Simulation summary

formula & symmetry & theory & remark & total spin moment [μB per formula unit] \\
\hline
MgMn₃STe₃ & C2, no. 5 & PBEsol+SOC & - & 0.00 \\
NaGdS2 & C2/m & DFT (r2SCAN) & the magnetic order is undecided & 2.33 \\
BaCdAsF & P4/nmm, no. 129 & r²SCAN+rVV10 & - & 0.00 \\
Nd₂GeS & C2/c, no. 15 & r²SCAN+rVV10 & 4f moments left out & 0.00 \\